First-principles data

compound, space group, theory, result
Mo2TiSi2Ge4, No. 5, PBEsol, unit cell volume (Z = 2) 260.4 Å³; volume per atom 14.47 Å³
zircon gadolinium orthovanadate, -, PBE, unit cell volume 337.4 Å³; number of atoms in the cell 24; volume per atom 14.06 Å³